Computed values

With ab initio molecular dynamics (r2SCAN, at a learned potential's melting point), we obtain for PrRuGe (space group P4/nmm) a heat of fusion by ab initio dynamics of 102.6 kJ/mol, a change of volume on melting of 4.1 %, a volume of the crystal at the calculated melting point, by ab initio dynamics of 22.82 Å³ per atom, a density of the melt at the calculated melting point, by ab initio dynamics of 7.33 g/cm³, a mean diffusion coefficient of the melt's atoms at the calculated melting point, by ab initio dynamics of 1.6 10⁻⁵ cm²/s and a density of states at the Fermi level of the melt at the calculated melting point, by ab initio dynamics of 0.80 per eV and atom.
With PBEsol+DMFT, we obtain for Cr4Ru (space group I4/m) (-2% biaxial strain in the (100) plane) an electronic heat capacity coefficient γ of 17.600 mJ/(mol K²).
Calculations on Mg4Ag15In (space group P4/mmm) with r2SCAN yield an energy above hull of 5 meV/atom, a cohesive energy of 2.72 eV/atom, a states at Fermi level of 0.29 per eV per atom, an unenhanced Sommerfeld coefficient of 13.6 mJ/(mol K²) and a density of 8.61 g/cm³.
With PBEsol+DMFT, we obtain for Fe7Co (space group Fm-3m) an electronic heat capacity coefficient γ of 161.20 mJ/(mol K²).
With r2SCAN, we obtain for V6MoAl (space group Pm-3) an energy above hull of 87 meV/atom, a cohesive energy of 4.75 eV/atom, a states at Fermi level of 0.93 per eV per atom, an unenhanced Sommerfeld coefficient of 17.52 mJ/(mol K²) and a density of 6.45 g/cm³.
With PET-MAD, harmonic, at constant volume, on a structure that the potential relaxed and DFT didn't, we obtain for NiAu2As2 (space group P2/m) a harmonic heat capacity at 298 K by a learned potential of 118.0 J/(mol K).
Calculations on ZrTi2B2 (space group I4/mmm) with PBEsol+DMFT yield an electronic heat capacity coefficient γ of 10.635 mJ/(mol K²).
With r2SCAN, we obtain for BaNi5Si3 (space group Cmcm) an energy above hull of 2 meV/atom, a cohesive energy of 4.90 eV/atom, a states at Fermi level of 0.46 per eV per atom, an unenhanced Sommerfeld coefficient of 9.81 mJ/(mol K²) and a density of 6.52 g/cm³.
With r2SCAN, we obtain for Sc2Pt4AlSn (space group Amm2) an energy above hull of 87 meV/atom, a cohesive energy of 5.78 eV/atom, a states at Fermi level of 0.31 per eV per atom, an unenhanced Sommerfeld coefficient of 5.92 mJ/(mol K²), a density of 12.02 g/cm³ and a formation energy with spin-orbit coupling of -1.045 eV/atom.
Calculations on Y3P2Se (space group Immm) with r2SCAN yield an energy above hull of 0.0 meV/atom, a cohesive energy of 5.62 eV/atom, a states at Fermi level of 0.25 per eV per atom, an unenhanced Sommerfeld coefficient of 3.54 mJ/(mol K²) and a density of 4.86 g/cm³.
With r2SCAN, we obtain for hexagonal Laves phase ReBe2 an energy above hull of 0.0 meV/atom, a cohesive energy of 5.45 eV/atom, a states at Fermi level of 0.33 per eV per atom, an unenhanced Sommerfeld coefficient of 2.31 mJ/(mol K²), a density of 11.61 g/cm³ and a formation energy with spin-orbit coupling of -0.394 eV/atom. Measurements on it find a density of 11.632 g/cm³ (X-ray density).
Calculations on GdNiIn (space group P-62m) with r2SCAN yield an energy above hull of 0.0 meV/atom, a cohesive energy of 4.20 eV/atom, a states at Fermi level of 0.61 per eV per atom, an unenhanced Sommerfeld coefficient of 4.29 mJ/(mol K²) and a density of 8.98 g/cm³.
With r2SCAN, we obtain for glassy W63Ti19Al18 (at.%) (remark: a learned potential made the glass; some cells are partly ordered) a vibrational entropy at 300 K of 4.01 k_B per atom and a zero-point energy of 33.3 meV/atom.
Calculations on C92H8 glass (density 3.156 g/cm³) with r2SCAN+rVV10 (remark: a learned potential made the glass; the glass is under strong stress) yield a vibrational entropy at 300 K of 0.380 k_B per atom and a zero-point energy of 188 meV/atom.
Calculations on Y5Au2Bi (space group I4/mcm) with r2SCAN yield an energy above hull of 7 meV/atom, a cohesive energy of 4.52 eV/atom, a states at Fermi level of 0.87 per eV per atom, an unenhanced Sommerfeld coefficient of 16.32 mJ/(mol K²), a density of 8.00 g/cm³ and a formation energy with spin-orbit coupling of -0.824 eV/atom.
With PBEsol, we obtain for half-Heusler LuNiBi (space group F-43m) a lowest optical phonon at the zone centre (negative if imaginary) of 133.1 cm⁻¹, a mean linear thermal expansion coefficient at 300 K of 11.25 10⁻⁶/K, a mean Grüneisen parameter at 300 K of 1.672, a heat capacity at constant pressure at 300 K of 73.50 J/(mol K) and an entropy at 298.15 K of 117.84 J/(mol K).
With PBEsol+DMFT, we obtain for TiTa2NiAl8 (space group Fmmm) (ordered, space group Fmmm, 100% unlike pairs) an electronic heat capacity coefficient γ of 12.74 mJ/(mol K²).
Calculations on TlGaTe2 (space group I4/mcm) (element: Tl) with r2SCAN, harmonic yield a ratio of the lowest phonon gap's upper edge to its lower (1 if there is no gap) by r2SCAN of 1.06, a zero-point energy by r2SCAN of 17.4 meV per atom, a vibrational entropy at 298 K by r2SCAN of 207.2 J/(mol K), a mean frequency of Tl's vibrations by r2SCAN of 33 cm⁻¹, a mean force constant of Tl by r2SCAN of 17 N/m and a root-mean-square displacement of Tl along one axis at 0 K by r2SCAN of 0.0566 Å.
With PBEsol+DMFT, we obtain for Ni2Ag3 (space group R-3m) (in the unit cell of Pt2Ag3) an electronic heat capacity coefficient γ of 46.365 mJ/(mol K²).
With PBEsol+DMFT, we obtain for MgNiPdAl (space group I4/mmm) an electronic heat capacity coefficient γ of 4.768 mJ/(mol K²).
Calculations on BaPdSnGe2 (space group I4mm) with r2SCAN yield an energy above hull of 21 meV/atom, a cohesive energy of 4.02 eV/atom, a states at Fermi level of 0.35 per eV per atom, an unenhanced Sommerfeld coefficient of 4.10 mJ/(mol K²), a density of 7.12 g/cm³ and a formation energy with spin-orbit coupling of -0.593 eV/atom.
Calculations on Ni5S8 (space group C2/m) with PBEsol+DMFT yield an electronic heat capacity coefficient γ of 23.45 mJ/(mol K²).
With PBEsol+DMFT at 600 K with a fixed double counting, we obtain for La2RuC4 (space group Ibam) a magnetic ions' share of the states at the poorer edge of the gap by DMFT, taken as 0 if there is no gap or a wide band sets it of 0.00 % and an electronic heat capacity coefficient by DMFT of 3.185 mJ/(mol K²).
With r2SCAN, quasi-harmonic to first order, at constant pressure, with the electrons' part, if any, we obtain for perovskite barium metastannate (BaSnO3) a heat capacity at constant pressure at 300 K by r2SCAN of 105.0 J/(mol K).